Calculated properties

In2Ca2S5, sheet, 180°-twisted bilayer, S-on-S stacking
functional: PET-OMat-S+D3(BJ) (machine-learned potential)
interlayer binding energy Eb of the two sheets: 0.161 J/m^2